Simulation summary

| formula | space group | method | remark | result | experimental value |
|---|---|---|---|---|---|
| zinc-blende PbTe | - | r²SCAN+rVV10 | - | ρ_calc 5.87 g/cc; cohesive energy per atom 2.98 eV atom⁻¹ | PbTe (Fm-3m): cohesive energy 465 kJ/mol (heats of formation); PbTe (cubic, Fm-3m): density 8.164 g/cm³ (298 K) |
| Ge₂HfN₄ | #164 | r²SCAN | - | ρ_calc 7.42 g/cc; energy relative to the most stable decomposition products 68 meV atom⁻¹; cohesive energy per atom 5.42 eV atom⁻¹ | - |
| Ir₂Nb₂Pr | #139 | r²SCAN | - | ρ_calc 11.23 g/cc; energy relative to the most stable decomposition products -42 meV atom⁻¹; density of states at the Fermi level 0.60 per eV per atom | - |
| Si₀.₆₆Zr₀.₂₃Zn₀.₁₁O₁.₈₉ glass | - | r²SCAN+rVV10 | a learned potential made the glass | density d 3.14 g/cc | - |
| NaPS₃ | #71 | r²SCAN | - | ρ_calc 2.008 g/cc; average nearest-neighbour interatomic distance 2.229 Å; unit-cell parameter a 6.893 Å; lattice constant b 8.080 Å; unit-cell edge length c 8.919 Å; average Na-site bond length (13 nearest neighbors) 3.477 Å | - |
| InNi₂Pr₂ | #127 | r²SCAN | - | ρ_calc 7.78 g/cc; energy relative to the most stable decomposition products 24 meV atom⁻¹; density of states at the Fermi level 0.65 per eV per atom | - |
| RhTaO4 | I41md | r²SCAN | - | ρ_calc 8.58 g/cc; energy relative to the most stable decomposition products 12 meV atom⁻¹; cohesive energy per atom 6.31 eV atom⁻¹ | - |
| AgGe₂Se₄Sn | #42 | r²SCAN | - | ρ_calc 6.17 g/cc | - |